Simulation summary

At the r²SCAN level, Os₃Nb/amorphous HfO₂ (remark: a learned potential made the glass; this method failed a lab check: effective work function on HfO₂) shows an effective work function of the metal on the dielectric of 4.222 eV.
According to r²SCAN, Rh3Au on amorphous SiO2 (remark: a learned potential made the glass) has an effective work function of the metal on the dielectric of 4.77 eV, a vacuum work function of the separated metal slab of 5.03 eV and an unrelaxed interfacial separation energy per unit area of 0.195 J m-2.
At the r²SCAN level, Ru₃Sr/amorphous Al₂O₃ (remark: a learned potential made the glass; this method failed a lab check: effective work function on HfO₂) shows an effective work function of the metal on the dielectric of 3.308 eV.
At the r²SCAN level, PtY/amorphous ZrO₂ (remark: a learned potential made the glass; this method failed a lab check: effective work function on HfO₂) shows an effective work function of the metal on the dielectric of 3.674 eV.
At the r²SCAN level, W₃Ta/amorphous ZrO₂ (remark: a learned potential made the glass; this method failed a lab check: effective work function on HfO₂) shows an effective work function of the metal on the dielectric of 3.95 eV.
At the r²SCAN level, Ta₃Mo/amorphous Al₂O₃ (remark: a learned potential made the glass; this method failed a lab check: effective work function on HfO₂) shows an effective work function of the metal on the dielectric of 3.837 eV.
According to r²SCAN, largely disordered NiPb/amorphous Al₂O₃, interfacial oxygen 2 nm⁻² (remark: a learned potential made the glass; this method failed its lab check) has an effective work function of the metal on the dielectric of 4.369 eV.
At the r²SCAN level, Ni₃Co/amorphous SiO₂ (remark: a learned potential made the glass) shows an effective work function of the metal on the dielectric of 4.397 eV, a vacuum work function of the separated metal slab of 4.451 eV and an unrelaxed interfacial separation energy per unit area of 0.901 J m-2.
According to r²SCAN, MnSi₃/amorphous ZrO₂ (remark: a learned potential made the glass; this method failed a lab check: effective work function on HfO₂) has an effective work function of the metal on the dielectric of 3.970 eV.
According to r²SCAN, crystalline Ta₃NbN₄/amorphous HfO₂, interfacial oxygen 4.5 nm⁻² (remark: a learned potential made the glass; this method failed its lab check) has an effective work function of the metal on the dielectric of 5.071 eV.
At the r²SCAN level, largely disordered Ni₃Zr/amorphous HfO₂, interfacial oxygen 2 nm⁻² (remark: a learned potential made the glass; this method failed its lab check) shows an effective work function of the metal on the dielectric of 4.092 eV.
According to r²SCAN, Al3Pt on amorphous SiO2 (remark: a learned potential made the glass) has an effective work function of the metal on the dielectric of 4.10 eV, a vacuum work function of the separated metal slab of 4.26 eV and an unrelaxed interfacial separation energy per unit area of 0.870 J m-2.
At the r²SCAN level, crystalline MoNbC₂/amorphous HfSiO₄, interfacial oxygen 2 nm⁻² (remark: a learned potential made the glass; this method failed its lab check) shows an effective work function of the metal on the dielectric of 5.604 eV.
At the r²SCAN level, BiCo/amorphous ZrO₂ (remark: a learned potential made the glass; this method failed a lab check: effective work function on HfO₂) shows an effective work function of the metal on the dielectric of 4.24 eV.
According to r²SCAN, Ba₃Ni/amorphous ZrO₂ (remark: a learned potential made the glass; this method failed a lab check: effective work function on HfO₂) has an effective work function of the metal on the dielectric of 3.523 eV.